Compound & Space group & Case & expt. & Method & Remark & Result \\
\hline
Cl2 Cu1 O2 Sr2 & No. 139 & - & - & MACE-MPA-0 (machine-learned potential) & - & E$_{f}$ -2.22 eV atom⁻¹ \\
YCu$_{3}$B$_{2}$ (yttrium copper boride) & No. 191 & - & - & PET-OMat-S (machine-learned potential) & - & G$_{VRH}$ 74.64 GPa; Young's modulus (Voigt–Reuss–Hill average) 190.8 GPa; elastic stiffness coefficient c$_{11}$ 243.9 GPa; elastic stiffness coefficient c$_{12}$ 75.91 GPa; elastic stiffness coefficient c$_{13}$ 105.0 GPa; elastic stiffness coefficient c$_{33}$ 231.6 GPa \\
H2 Na1 Rb1 S2 & No. 87 & - & - & r2SCAN meta-GGA & - & formation energy relative to the convex hull 11 meV atom⁻¹; E$_{coh}$ 2.92 eV atom⁻¹; calculated density 2.29 g cm⁻³ \\
La-Cu-Au compound LaCuAu$_{2}$ & No. 15 & - & - & r2SCAN meta-GGA & - & unscreened Drude plasma frequency ħω_p 3.57 eV; smallest eigenvalue of the unscreened plasma frequency tensor 3.06 eV; first (lowest) plasmon energy 10.81 eV; quasi-static Q$_{LSPR}$ (−ε$_{1}$/ε$_{2}$) at 633 nm 0.03; solar-weighted absorptance of an optically thick sample 45 %; luminous transmittance of a 10 nm thick film 31 % \\
V-Al-Sn compound V$_{12}$AlSn$_{3}$ & No. 47 & - & - & r2SCAN meta-GGA & - & E$_{f}$ -0.15 eV atom⁻¹ \\
filled skutterudite LaPt$_{4}$Ge$_{12}$ & - & - & - & r2SCAN meta-GGA & - & superconducting critical temperature T$_{c}$ at μ* = 0.10 14 K; superconducting critical temperature T$_{c}$ at μ* = 0.16 9.8 K \\
Ti-Fe-Ir compound Ti$_{2}$FeIr & No. 225 & - & - & r2SCAN meta-GGA & metallic, and in good metals electrons carry most of the heat & ratio of bulk to shear moduli (K/G) 2.26; speed of sound (longitudinal) 5.52 km/s; transverse wave speed c$_{T}$ 2.91 km/s; average sound velocity 3.26 km/s; θ$_{D}$ 400 K; minimum lattice contribution to the thermal conductivity 1.1 W/m·K \\
Ba$_{16}$ZrSn$_{7}$O$_{32}$ (barium zirconium tin oxide) & No. 12 & - & - & r²SCANh & - & calculated bandgap energy 4.55 eV \\
NiF3 & R-3 & at 600 K & - & r²SCAN+U & - & phonon thermal conductivity along the a axis 4.9 W/m·K; b-direction phonon thermal conductivity k$_{ph}$ 4.9 W/m·K; LTC along the c-axis 6.8 W/m·K \\
CsRb$_{3}$Pt$_{2}$H$_{4}$ (cesium rubidium platinum hydride) & No. 38 & - & - & BEEF-vdW & - & average electron effective mass 0.41 m0 \\
WAl6 & Cmcm & - & - & r2SCAN meta-GGA & - & second-order elastic constant C$_{11}$ 220 GPa; second-order elastic constant C$_{12}$ 47.8 GPa; second-order elastic constant C$_{13}$ 70.3 GPa; second-order elastic constant C$_{22}$ 217 GPa; second-order elastic constant C$_{23}$ 57.2 GPa; second-order elastic constant C$_{33}$ 165 GPa \\
LBO (LiB$_{3}$O$_{5}$) & No. 33 & - & density = 2.47 g/cm³ (298 K) & r2SCAN meta-GGA & - & formation energy relative to the convex hull 0.0 meV atom⁻¹; E$_{coh}$ 6.40 eV atom⁻¹; calculated density 2.48 g cm⁻³ \\
HfZr$_{3}$O$_{8}$ (hafnium zirconium oxide) & No. 1 & substitutional N impurity at the O site, site 1a at 0.34 0.36 0.4, in the growth that favours it most & - & r²SCAN with HSE06 band edges & further charges may be stable & formation energy (charge +3, Fermi level at VBM) -2.73 eV; formation energy (charge +2, Fermi level at VBM) -1.26 eV; formation energy (charge 0, Fermi level at VBM) 2.05 eV; formation energy (charge -1, Fermi level at VBM) 4.22 eV \\
La-Ir-Sn compound La$_{4}$Ir$_{3}$Sn & No. 25 & at 3 GPa & - & r2SCAN meta-GGA & - & electronic density of states near the Fermi level (within about 0.2 eV) 0.552 states/eV per atom \\
Fe21Ga9O40 & C2 & - & - & r²SCAN+U & - & E$_{f}$ -1.79 eV atom⁻¹ \\
C2 Cr3 Ge2 Ti1 & No. 156 & - & - & r2SCAN meta-GGA & - & average Bader charge of Ti 1.51 e; average Bader charge of Cr 1.11 e; average Bader charge of Ge -0.74 e; average Bader charge of C -1.68 e \\